## Y2Mg3Ag (space group Pmm2)
r2SCAN meta-GGA results
intraband plasma frequency: 3.75 eV
vF,rms: 4.02 ×10⁵ m/s
ρ·λ: 15.5 ×10⁻¹⁶ Ω m²
lowest plasma frequency ωp: 3.46 eV
largest principal plasma frequency: 4.13 eV
product of bulk resistivity and mean free path (ρ0λ) along the optimal axis: 12.7 ×10⁻¹⁶ Ω m²

## Cr5Mn6V (space group Cmmm, no. 65)
r2SCAN meta-GGA results
intraband plasma frequency: 4.61 eV
vF,rms: 4.71 ×10⁵ m/s
ρ·λ: 11.9 ×10⁻¹⁶ Ω m²
lowest plasma frequency ωp: 4.49 eV
largest principal plasma frequency: 4.80 eV
product of bulk resistivity and mean free path (ρ0λ) along the optimal axis: 10.6 ×10⁻¹⁶ Ω m²

## K2Te6TiU2 (space group C2/m, no. 12)
r2SCAN+rVV10 results
intraband plasma frequency: 0.69 eV
vF,rms: 1.52 ×10⁵ m/s
ρ·λ: 179 ×10⁻¹⁶ Ω m²
lowest plasma frequency ωp: 0.05 eV
largest principal plasma frequency: 0.84 eV
product of bulk resistivity and mean free path (ρ0λ) along the optimal axis: 115 ×10⁻¹⁶ Ω m²

## LaS4SrY2 (space group P2/m, no. 10)
r2SCAN meta-GGA results
intraband plasma frequency: 4.52 eV
vF,rms: 6.81 ×10⁵ m/s
ρ·λ: 17.3 ×10⁻¹⁶ Ω m²
lowest plasma frequency ωp: 4.36 eV
largest principal plasma frequency: 4.70 eV
product of bulk resistivity and mean free path (ρ0λ) along the optimal axis: 16.4 ×10⁻¹⁶ Ω m²

## Sr2Ir3PtGe4 (space group P-4m2)
r2SCAN meta-GGA results
intraband plasma frequency: 3.60 eV
vF,rms: 3.85 ×10⁵ m/s
ρ·λ: 17.2 ×10⁻¹⁶ Ω m²
lowest plasma frequency ωp: 2.01 eV
largest principal plasma frequency: 4.18 eV
product of bulk resistivity and mean free path (ρ0λ) along the optimal axis: 13.3 ×10⁻¹⁶ Ω m²

## Sc3MnGa3 (space group C2/m)
r2SCAN meta-GGA results
intraband plasma frequency: 2.26 eV
vF,rms: 2.86 ×10⁵ m/s
ρ·λ: 30.4 ×10⁻¹⁶ Ω m²
lowest plasma frequency ωp: 1.44 eV
largest principal plasma frequency: 2.95 eV
product of bulk resistivity and mean free path (ρ0λ) along the optimal axis: 19.1 ×10⁻¹⁶ Ω m²

## Au4Ga3La2Sb (space group P-4m2, no. 115)
r2SCAN meta-GGA results
intraband plasma frequency: 4.32 eV
vF,rms: 6.10 ×10⁵ m/s
ρ·λ: 17.4 ×10⁻¹⁶ Ω m²
lowest plasma frequency ωp: 3.20 eV
largest principal plasma frequency: 4.78 eV
product of bulk resistivity and mean free path (ρ0λ) along the optimal axis: 14.4 ×10⁻¹⁶ Ω m²

## Ca3In4Sc (space group P4/mmm, no. 123)
r2SCAN meta-GGA results
intraband plasma frequency: 4.60 eV
vF,rms: 6.88 ×10⁵ m/s
ρ·λ: 17.4 ×10⁻¹⁶ Ω m²
lowest plasma frequency ωp: 4.03 eV
largest principal plasma frequency: 4.86 eV
product of bulk resistivity and mean free path (ρ0λ) along the optimal axis: 16.2 ×10⁻¹⁶ Ω m²

## TiCr3Ni12 (space group P4/mmm)
r2SCAN meta-GGA results
intraband plasma frequency: 3.12 eV
vF,rms: 2.26 ×10⁵ m/s
ρ·λ: 14.8 ×10⁻¹⁶ Ω m²
lowest plasma frequency ωp: 2.42 eV
largest principal plasma frequency: 3.42 eV
product of bulk resistivity and mean free path (ρ0λ) along the optimal axis: 12.0 ×10⁻¹⁶ Ω m²

## InGa3Al (space group C2/m)
r2SCAN meta-GGA results
intraband plasma frequency: 6.57 eV
vF,rms: 10.2 ×10⁵ m/s
ρ·λ: 12.3 ×10⁻¹⁶ Ω m²
lowest plasma frequency ωp: 6.04 eV
largest principal plasma frequency: 7.39 eV
product of bulk resistivity and mean free path (ρ0λ) along the optimal axis: 10.3 ×10⁻¹⁶ Ω m²

## TaMnCo4 (space group F-43m)
r2SCAN meta-GGA results
intraband plasma frequency: 3.78 eV
vF,rms: 2.85 ×10⁵ m/s
ρ·λ: 10.9 ×10⁻¹⁶ Ω m²
transport spin polarization: 27 %

## Ag5CuGa4 (space group C2/m, no. 12)
r2SCAN meta-GGA results
intraband plasma frequency: 5.70 eV
vF,rms: 8.52 ×10⁵ m/s
ρ·λ: 13.7 ×10⁻¹⁶ Ω m²
lowest plasma frequency ωp: 4.48 eV
largest principal plasma frequency: 6.67 eV
product of bulk resistivity and mean free path (ρ0λ) along the optimal axis: 10.0 ×10⁻¹⁶ Ω m²

## Mo2Ir3B5 (space group Imm2)
r2SCAN meta-GGA results
intraband plasma frequency: 4.00 eV
vF,rms: 4.51 ×10⁵ m/s
ρ·λ: 15.2 ×10⁻¹⁶ Ω m²
lowest plasma frequency ωp: 3.42 eV
largest principal plasma frequency: 4.41 eV
product of bulk resistivity and mean free path (ρ0λ) along the optimal axis: 13.9 ×10⁻¹⁶ Ω m²

## P3Pd4Sr2 (space group I-4m2, no. 119)
r2SCAN meta-GGA results
intraband plasma frequency: 3.27 eV
vF,rms: 4.78 ×10⁵ m/s
ρ·λ: 22.8 ×10⁻¹⁶ Ω m²
lowest plasma frequency ωp: 1.94 eV
largest principal plasma frequency: 3.76 eV
product of bulk resistivity and mean free path (ρ0λ) along the optimal axis: 17.3 ×10⁻¹⁶ Ω m²

## 1T-Se2V
r2SCAN+rVV10 results
intraband plasma frequency: 1.63 eV
vF,rms: 2.11 ×10⁵ m/s
ρ·λ: 61.1 ×10⁻¹⁶ Ω m²
lowest plasma frequency ωp: 0.47 eV
largest principal plasma frequency: 1.97 eV
product of bulk resistivity and mean free path (ρ0λ) along the optimal axis: 43.9 ×10⁻¹⁶ Ω m²

## FePd12Sn3 (space group P4/mmm, no. 123)
r2SCAN meta-GGA results
intraband plasma frequency: 2.75 eV
vF,rms: 3.18 ×10⁵ m/s
ρ·λ: 25.1 ×10⁻¹⁶ Ω m²
lowest plasma frequency ωp: 2.48 eV
largest principal plasma frequency: 2.88 eV
product of bulk resistivity and mean free path (ρ0λ) along the optimal axis: 23.4 ×10⁻¹⁶ Ω m²

## BaPt2Ga2 (space group Fddd)
r2SCAN meta-GGA results
intraband plasma frequency: 2.48 eV
vF,rms: 4.51 ×10⁵ m/s
ρ·λ: 39.8 ×10⁻¹⁶ Ω m²
lowest plasma frequency ωp: 1.81 eV
largest principal plasma frequency: 3.03 eV
product of bulk resistivity and mean free path (ρ0λ) along the optimal axis: 31.0 ×10⁻¹⁶ Ω m²

## CrMoS4 (space group P-6m2, no. 187)
r2SCAN+rVV10 results
intraband plasma frequency: 0.27 eV
vF,rms: 1.06 ×10⁵ m/s
ρ·λ: 844 ×10⁻¹⁶ Ω m²
lowest plasma frequency ωp: 0.26 eV
largest principal plasma frequency: 0.30 eV
product of bulk resistivity and mean free path (ρ0λ) along the optimal axis: 838 ×10⁻¹⁶ Ω m²

## N6Nb4Y (space group Cmcm, no. 63)
r2SCAN meta-GGA results
intraband plasma frequency: 2.71 eV
vF,rms: 4.04 ×10⁵ m/s
ρ·λ: 31.5 ×10⁻¹⁶ Ω m²
lowest plasma frequency ωp: 1.18 eV
largest principal plasma frequency: 4.38 eV
product of bulk resistivity and mean free path (ρ0λ) along the optimal axis: 13.1 ×10⁻¹⁶ Ω m²

## Ge3Pt4TiY2 (space group P-4m2, no. 115)
r2SCAN meta-GGA results
intraband plasma frequency: 2.38 eV
vF,rms: 2.28 ×10⁵ m/s
ρ·λ: 23.0 ×10⁻¹⁶ Ω m²
lowest plasma frequency ωp: 2.23 eV
largest principal plasma frequency: 2.45 eV
product of bulk resistivity and mean free path (ρ0λ) along the optimal axis: 21.5 ×10⁻¹⁶ Ω m²

## Ag5InSn2 (space group I4/mmm, no. 139)
r2SCAN meta-GGA results
intraband plasma frequency: 7.15 eV
vF,rms: 11.2 ×10⁵ m/s
ρ·λ: 11.1 ×10⁻¹⁶ Ω m²
lowest plasma frequency ωp: 7.07 eV
largest principal plasma frequency: 7.19 eV
product of bulk resistivity and mean free path (ρ0λ) along the optimal axis: 10.9 ×10⁻¹⁶ Ω m²

## AuBa4In2 (space group I4/mmm, no. 139)
r2SCAN meta-GGA results
intraband plasma frequency: 2.54 eV
vF,rms: 3.87 ×10⁵ m/s
ρ·λ: 32.1 ×10⁻¹⁶ Ω m²
lowest plasma frequency ωp: 1.65 eV
largest principal plasma frequency: 2.88 eV
product of bulk resistivity and mean free path (ρ0λ) along the optimal axis: 25.1 ×10⁻¹⁶ Ω m²

## InMg2Sb2 (space group P-3m1, no. 164)
r2SCAN+rVV10 results
intraband plasma frequency: 3.66 eV
vF,rms: 6.62 ×10⁵ m/s
ρ·λ: 26.7 ×10⁻¹⁶ Ω m²
lowest plasma frequency ωp: 3.35 eV
largest principal plasma frequency: 3.81 eV
product of bulk resistivity and mean free path (ρ0λ) along the optimal axis: 25.5 ×10⁻¹⁶ Ω m²

## GaMgTe3 (space group P21/m, no. 11)
r2SCAN+rVV10 results
intraband plasma frequency: 3.91 eV
vF,rms: 10.5 ×10⁵ m/s
ρ·λ: 38.3 ×10⁻¹⁶ Ω m²
lowest plasma frequency ωp: 0.37 eV
largest principal plasma frequency: 6.47 eV
product of bulk resistivity and mean free path (ρ0λ) along the optimal axis: 15.8 ×10⁻¹⁶ Ω m²

## LaNiIr2 (space group R-3m)
r2SCAN meta-GGA results
intraband plasma frequency: 2.83 eV
vF,rms: 2.82 ×10⁵ m/s
ρ·λ: 18.5 ×10⁻¹⁶ Ω m²
lowest plasma frequency ωp: 2.54 eV
largest principal plasma frequency: 2.97 eV
product of bulk resistivity and mean free path (ρ0λ) along the optimal axis: 16.9 ×10⁻¹⁶ Ω m²

## tetragonal C2Y
r2SCAN meta-GGA results
intraband plasma frequency: 6.83 eV
vF,rms: 10.0 ×10⁵ m/s
ρ·λ: 10.9 ×10⁻¹⁶ Ω m²
lowest plasma frequency ωp: 6.43 eV
largest principal plasma frequency: 7.58 eV
product of bulk resistivity and mean free path (ρ0λ) along the optimal axis: 8.81 ×10⁻¹⁶ Ω m²

## O3PdRh (space group Cmmm, no. 65)
r2SCAN meta-GGA results
intraband plasma frequency: 1.39 eV
vF,rms: 1.80 ×10⁵ m/s
ρ·λ: 48.3 ×10⁻¹⁶ Ω m²
lowest plasma frequency ωp: 1.26 eV
largest principal plasma frequency: 1.61 eV
product of bulk resistivity and mean free path (ρ0λ) along the optimal axis: 38.3 ×10⁻¹⁶ Ω m²

## YCr6P4 (space group P-6m2)
r2SCAN meta-GGA results
intraband plasma frequency: 1.46 eV
vF,rms: 1.97 ×10⁵ m/s
ρ·λ: 52.2 ×10⁻¹⁶ Ω m²
lowest plasma frequency ωp: 1.29 eV
largest principal plasma frequency: 1.74 eV
product of bulk resistivity and mean free path (ρ0λ) along the optimal axis: 43.0 ×10⁻¹⁶ Ω m²

## MgPd6Sb2 (space group P-62m, no. 189)
r2SCAN meta-GGA results
intraband plasma frequency: 4.18 eV
vF,rms: 5.63 ×10⁵ m/s
ρ·λ: 17.1 ×10⁻¹⁶ Ω m²
lowest plasma frequency ωp: 3.85 eV
largest principal plasma frequency: 4.77 eV
product of bulk resistivity and mean free path (ρ0λ) along the optimal axis: 12.8 ×10⁻¹⁶ Ω m²

## ZrCu8In3 (space group P3m1)
r2SCAN meta-GGA results
intraband plasma frequency: 3.44 eV
vF,rms: 4.62 ×10⁵ m/s
ρ·λ: 20.7 ×10⁻¹⁶ Ω m²
lowest plasma frequency ωp: 3.10 eV
largest principal plasma frequency: 4.02 eV
product of bulk resistivity and mean free path (ρ0λ) along the optimal axis: 16.8 ×10⁻¹⁶ Ω m²

## CS3Se2Y6 (space group C2/m, no. 12)
r2SCAN meta-GGA results
intraband plasma frequency: 2.86 eV
vF,rms: 5.41 ×10⁵ m/s
ρ·λ: 34.8 ×10⁻¹⁶ Ω m²
lowest plasma frequency ωp: 1.85 eV
largest principal plasma frequency: 3.51 eV
product of bulk resistivity and mean free path (ρ0λ) along the optimal axis: 24.1 ×10⁻¹⁶ Ω m²

## CuI6Ru (space group C2/m, no. 12)
r2SCAN+U+rVV10 results
intraband plasma frequency: 1.36 eV
vF,rms: 1.81 ×10⁵ m/s
ρ·λ: 52.7 ×10⁻¹⁶ Ω m²
lowest plasma frequency ωp: 0.94 eV
largest principal plasma frequency: 1.87 eV
product of bulk resistivity and mean free path (ρ0λ) along the optimal axis: 29.8 ×10⁻¹⁶ Ω m²